{"compound": "orthorhombic Hg₃I₂", "space_group": "Fdd2", "method": "HSE06+D3", "highest vibration at Γ, without the longitudinal shift, in HSE06 [cm⁻¹]": 193, "scattering efficiency of the strongest Raman line above 50 cm⁻¹ in HSE06 [10⁻⁹ per cm and steradian]": 17018.7, "share of the strongest Raman line in the spectrum's area, in HSE06 [%]": 64, "scattering efficiency of all the Raman lines above 50 cm⁻¹, longitudinal ones aside, in HSE06 [10⁻⁹ per cm and steradian]": 26638.8, "frequency of the strongest Raman line in HSE06 [cm⁻¹]": 83}